Calculations on V5RhPt4 (space group P4/mmm) with r²SCAN yield a bulk modulus of 224 GPa.
Calculations on monoclinic InGaAl4Bi4P2 (space group Cm) with PBEsol yield a power reflection coefficient at 589 nm of 42.65 %, a real refractive index (589 nm) of 4.163, an imaginary part of the refractive index at 589 nm of 1.543, a real refractive index (193 nm) of 0.867 and an imaginary part of the refractive index at 193 nm of 2.154.
Calculations on tetragonal TiFe4Al3 (space group P4/mmm) with r²SCAN yield an average Bader volume per Ti atom of 9.3 Å3, an average Bader volume per Fe atom of 17.4 Å3 and an average Bader volume per Al atom of 6.6 Å3.
With r²SCAN, we obtain for orthorhombic Sr2Pd5Ga4 (space group Fmmm) a Vzz at the Sr nucleus of -3.81 ×10²¹ V/m², a ηQ(Sr) of 0.74, a modulus of the strontium nuclear quadrupole coupling e²Qq/h of 28.1 MHz, a highest Sr NQR frequency of 4.47 MHz, a Vzz at the Ga nucleus of -8.56 ×10²¹ V/m² and a ηQ(Ga) of 0.42.
With r²SCAN, we obtain for the (114) face of tetragonal Hg3BeS4 (space group I-42m) a specific surface energy of 0.36 J/m^2.
Calculations on rhombohedral MgPtO3 (space group R3c) with r²SCAN yield a bulk modulus of 201 GPa.
With r²SCAN, we obtain for Zr4TaGa3 (space group I4/mcm) a density of states at the Fermi energy including spin-orbit interaction of 0.66 per eV per atom.
Calculations on substitutional N on the O site in double perovskite La2ZnPtO6 (at (0.26, 0.7, 0.05) on a 4e lattice site) with r2SCAN with HSE06 band edges yield a free-to-bound emission linewidth at 300 K (electron capture in charge state 0) of 0.50 eV.